{"formula": "rhombohedral Pd₃Te₂Se₆", "sg": "R3̄", "xc": "DFT-r2SCAN", "real relative permittivity (n² − k²) at 633 nm": 2.3, "imaginary relative permittivity (2nk) at 633 nm": 14}
{"formula": "Sr3IrC4", "sg": "C2/m", "xc": "DFT-r2SCAN", "stiffness matrix element C46 [GPa]": 8.5}
{"formula": "tetragonal zinc indium telluride (ZnIn₂Te₄)", "sg": "I4̄", "xc": "DFT-r2SCAN", "r2SCAN-calculated ε_inf": 8.73}
{"formula": "amorphous Al₂₄Ti₉.₅La₄.₆O₆₁.₉", "xc": "r2SCAN with HSE06's shift", "remark": "a learned potential made the glass", "theoretical Tauc optical gap [eV]": 4.652, "RI at 633 nm": 1.899}
{"formula": "monoclinic Ir₄Hf₈As₃P", "sg": "Cm", "xc": "DFT-r2SCAN", "ΔHf [eV per atom]": -1.05}
{"formula": "rhombohedral SnGe₅Si₈", "sg": "R3m", "case": "neutral Ge self-interstitial (Geᵢ), supercell size: 42 atoms", "xc": "DFT-PBEsol", "density of states within about 0.4 eV of the Fermi energy [states/eV per atom]": 0.148}
{"formula": "cubic intermetallic TiFeRhSn", "sg": "F4̄3m", "xc": "r2SCAN+SOC", "magnetocrystalline anisotropy K [MJ/m³]": -0.29, "MAE [meV per magnetic atom]": -0.11}
{"formula": "tetragonal La₂O₂Te", "sg": "I4/mmm", "case": "r2SCAN-optimized structure", "xc": "r2SCANh", "theoretical smallest direct band-gap energy Eg,dir [eV]": 3.18}